Computed values

formula  symmetry  system  method  remark  result
L12 TiCo3  Pm-3m, no. 221  -0.75% axial strain in the [111] direction  r2SCAN meta-GGA  doubtful  average DOS within approximately ±0.2 eV of the Fermi level 0.832 states/eV per atom; average Fermi velocity 2.807 10⁵ m/s; spin polarisation of the electronic states near the Fermi level -92.08 %; maximum local spin moment 1.273 Bohr magnetons; E(ε) − E(0) 0.795 meV per atom; uniaxial stress (tension positive) -2.582 GPa
TaNi5Cu2  I4/mmm, no. 139  -  r2SCAN meta-GGA  -  Vzz(Ta) -1.88 ×10²¹ V/m²; asymmetry parameter of the electric field gradient at Ta 0.00; Ta quadrupolar coupling constant CQ (absolute value) 144 MHz; position of the highest-frequency peak in the tantalum NQR spectrum 30.8 MHz; Vzz(Cu) -0.18 ×10²¹ V/m²; asymmetry parameter of the electric field gradient at Cu 0.00
ScMgCu  P-62m, no. 189  -  r2SCAN meta-GGA  -  bulk modulus K 73 GPa
Ca4AuInN2  Amm2, no. 38  -  r2SCAN meta-GGA  -  elastic tensor component C44 28.4 GPa; elastic tensor component C55 10.4 GPa; elastic tensor component C66 31.4 GPa
Ba3Ga3N5  C2/c  -  r2SCAN meta-GGA  -  elastic tensor component C46 -0.5 GPa
NiNb3S6  P6322, no. 182  -  r2SCAN meta-GGA  -  reflectance at 450 nm 41 %; reflectance at 550 nm 37 %; reflectance at 633 nm 31 %; reflectance at 650 nm 30 %
Ba7Al(BO3)6  R-3, no. 148  -  r2SCAN meta-GGA  -  Vzz(Al) -0.02 ×10²¹ V/m²; Vzz(B) 2.60 ×10²¹ V/m²; asymmetry parameter of the electric field gradient at B 0.16; B quadrupolar coupling constant CQ (absolute value) 2.55 MHz; position of the highest-frequency peak in the boron NQR spectrum 1.28 MHz
Rh2VSi  I4/mmm, no. 139  -  r2SCAN meta-GGA  -  average Bader volume of Rh 15.7 Å^3; average Bader volume of V 9.0 Å^3; average Bader volume of Si 12.1 Å^3
α-NdB3O6  -  Cl-on-O substitution (ClO), 8f site at (0.2, 0.41, 0.5), most favorable growth conditions for the defect  r2SCAN with HSE06 band edges  -  ΔEf(q = +1) with the Fermi energy at the VBM -1.76 eV; ΔEf(q = 0) with the Fermi energy at the VBM 3.82 eV; ΔEf(q = -1) with the Fermi energy at the VBM 8.21 eV
NiS3O9  Cc, no. 9  -  r2SCAN+U  -  density 2.75 g/cm^3; E_compound − E_competing phases 43 meV per atom
zinc selenide/MgS0.9375Te0.0625 heterojunction (substrate: ZnSe(001))  -  -  HSE06 with spin–orbit coupling  -  barrier height for electrons going from ZnSe to MgS0.9375Te0.0625 0.495 eV; barrier height for holes going from ZnSe to MgS0.9375Te0.0625 0.811 eV; calculated bandgap of ZnSe 2.32 eV; calculated bandgap of MgS0.9375Te0.0625 3.63 eV
WOBr3  C2/m, no. 12  -  r2SCAN+rVV10  -  lowest zone-center optical phonon frequency (negative if imaginary) 34.57 cm-1